Simulation summary

Formula; Space group; System; Method; Remark; Result
Sc₂NiAl; P4/mmm, no. 123; -; DFT-LDA; -; theoretical energy band gap 0.00 eV
MnRh3Sb4; P2/m; -; r2SCAN+rVV10; -; "maximum atomic magnetic moment μ_max 3.66 Bohr magnetons; Js 0.00 T; absolute value of the spin polarization at EF 0.00 %; energy change from FM to the most stable non-FM ordering -27.8 meV per magnetic atom"
KAl(CO₃)₂; R3̄, no. 148; for T = 300 K; r²SCAN; -; "50% quantile of the κL-weighted phonon frequency distribution 84 cm^-1; 90% quantile of the κL-weighted phonon frequency distribution 290 cm^-1"
Ba₂Ag₂ZnO₂S₂; I4/mmm, no. 139; -; DFT-LDA; -; formation enthalpy -1.71 eV per atom
crystalline AlW/a-HfO₂ gate stack, interfacial oxygen 7 nm⁻²; -; -; r2SCAN with HSE06 band edges; "a learned potential made the glass; doubtful"; Schottky barrier to the valence band 4.026 eV
SrCaZnSb₂; Cmc2₁, no. 36; -; r2SCAN+rVV10; -; "absolute value of the nuclear quadrupole coupling constant of calcium 1.21 MHz; Ca NQR frequency ν_NQR (highest line) 0.258 MHz; zz component of the Zn electric-field-gradient tensor in its principal axis system 2.09 ×10²¹ V/m²; zinc electric field gradient (EFG) asymmetry parameter 0.58; absolute value of the nuclear quadrupole coupling constant of zinc 6.17 MHz; Zn NQR frequency ν_NQR (highest line) 1.75 MHz"
Ba₂EuI₆; P6̄2m, no. 189; 151Eu Mössbauer resonance; r2SCAN+rVV10; -; "δIS (Eu, rel. to EuF₃) -14.6 mm/s; quadrupole coupling eQV_zz at the Eu site -8.13 mm/s; zz component of the Eu electric-field-gradient tensor in its principal axis system -6.47 ×10²¹ V/m²; europium electric field gradient (EFG) asymmetry parameter 0.00"
MgNi₄B; P6/mmm, no. 191; -; r²SCAN; -; "average volume of magnesium atoms by Bader partitioning 5.9 Å³; average volume of nickel atoms by Bader partitioning 13.6 Å³; average volume of boron atoms by Bader partitioning 7.7 Å³"
BaBiSbO₆; P3̄1c, no. 163; Co substitutional on Bi (Co_{Bi}), in equilibrium with the host's decomposition products; r2SCAN with HSE06 band edges; further charges may be stable; E_form (EF at midgap) 1.41 eV
Pt₄Cu₅Ag; Pmmm, no. 47; -; r²SCAN; -; "Re(ε) at 633 nm -7.7; imaginary permittivity ε″ at 633 nm 18"
YMg2Sn2; Cmcm; -; r²SCAN; -; "reflectance at 450 nm 61 %; reflectance at 550 nm 61 %; reflectance at 633 nm 60 %; reflectance at 650 nm 60 %"
Ti₃PtO; Cmcm, no. 63; -; r²SCAN; -; volume per atom 13.7 A^3/atom
C8H18Cl2N6O4Pt; P-1; -; r2SCAN+rVV10; -; "average Bader charge of Pt 0.72 e; average Bader charge of C 0.97 e; average Bader charge of O -1.25 e; average Bader charge of N -1.29 e; average Bader charge of H 0.29 e; average Bader charge of Cl -0.54 e"
InGaTe₃ (1 1 0); Cc, no. 9; -; r²SCAN; may be polar; E_surf 0.39 J/m2
Na₃LiH₄; Cmmm, no. 65; -; r²SCAN; -; volume per atom 12.4 A^3/atom
Pd₂GeO₆; C2/m, no. 12; for T = 300 K; r2SCAN+rVV10; -; "50% thermal conductivity accumulation frequency at 100 nm grain size 136 cm^-1; 90% thermal conductivity accumulation frequency at 100 nm grain size 261 cm^-1"
Sb(SO4)(OH)·H2O; P21/c; -; r2SCAN+rVV10; -; "absolute value of the nuclear quadrupole coupling constant of sulfur 6.17 MHz; S NQR frequency ν_NQR (highest line) 3.23 MHz"
MnFeSi2; P21; (20-1) surface; r²SCAN; -; E_surf 1.98 J/m2
Ba₂Pt₂Au₂BiAsP₂; P4mm, no. 99; -; SOGGA11; -; volume per atom 22.2 A^3/atom
CrNi5; P-62m; -; r²SCAN; -; "ε2^inter(0.5 eV) 124; ε2^inter(0.75 eV) 78; ε2^inter(1 eV) 74; ε2^inter(1.25 eV) 52; ε2^inter(1.5 eV) 39; ε2^inter(2 eV) 24"
Zr₃SnO; Pm3̄m, no. 221; -; SCAN+rVV10; -; theoretical energy band gap 0.00 eV
La₂PtCuAs₂O₂; P4̄m2, no. 115; -; r²SCAN; -; "Re(ε) at 633 nm 6.1; imaginary permittivity ε″ at 633 nm 0.81"
W₂ZnO₄; Fd3̄m, no. 227; (111) biaxial strain, ε∥ = -2.25%, ε⊥ = 0; GGA-PBEsol; -; lowest Γ-point phonon frequency excluding acoustic modes (imaginary reported as negative) -354.9 cm^-1
W2Mo; -; (101) film, about 12 Å thick ({310} on the underlying cubic axes); MGGAC; -; WF 4.19 eV
CaHf₂N₃; P6₃/mmc, no. 194; -; r²SCAN; -; "reflectance at 450 nm 14 %; reflectance at 550 nm 19 %; reflectance at 633 nm 37 %; reflectance at 650 nm 40 %"
BaVSi2O7; Cmcm; -; r2SCAN+U; -; electron band mass 22.00 m0
CoPt₈; I4/mmm, no. 139; -; HSEsol; -; "D(E) averaged from about 0.2 eV below to about 0.2 eV above EF 0.613 states/eV per atom; spin polarization near the Fermi level 1.48 %; maximum site-projected spin moment 2.486 Bohr magnetons"
SrCaCuO3; Immm; random alloy; r²SCAN; -; formation enthalpy -2.35 eV per atom
YSc₅N₆; C2/m, no. 12; neutral N vacancy defect (Vac_{N}), 4i, frac. coords. 0.26 0 0.74, μ_N at the N-rich limit; r²SCAN; -; formation enthalpy 2.92 eV
Sc₃Pd₂Ga₇; Cmmm, no. 65; -; r²SCAN; -; "ωp 4.25 eV; r.m.s. Fermi speed 5.44 ×10⁵ m/s; resistivity–mean free path product (ρλ) 16.1 ×10⁻¹⁶ Ω m²; plasma frequency along the direction where it is lowest 2.58 eV; max. plasma freq. 5.04 eV; resistivity scaling figure of merit ρλ for the best axis 12.3 ×10⁻¹⁶ Ω m²"
Ag₂CdGeTe₂Se₂; C2, no. 5; -; r2SCAN + SOC; The undoped crystal's own electrons and holes change the coefficient by 10 μV/K or more up to 10¹⁹ per cm³ at 600 K and up to 10²⁰ at 900 K, and the second set's often at heavier doping and lower temperature too. Those values, of which some even have their sign reversed, hang on the gap, and on giving electrons and holes the same relaxation time. r2SCAN usually makes a gap too narrow. HSE06 gives these bands a gap of 0.67 eV; "undoped electrical conductivity over relaxation time along the third principal axis at 300 K 0.0065 ×10¹⁸ per Ω m s; undoped electrical conductivity over relaxation time along the third principal axis at 600 K 0.22 ×10¹⁸ per Ω m s; undoped electrical conductivity over relaxation time along the third principal axis at 900 K 0.89 ×10¹⁸ per Ω m s"
anatase TiO2; I41/amd; vacancy of O next to a vacancy of Ti; HSE; "the host may rearrange around v_O–v_Ti(+2); a lower state of v_O–v_Ti(+2) may be missing; the host may rearrange around v_O–v_Ti(+1)"; "E(2+/1+) - E_VBM 1.09 eV; E_CBM - E(2+/1+) 2.56 eV"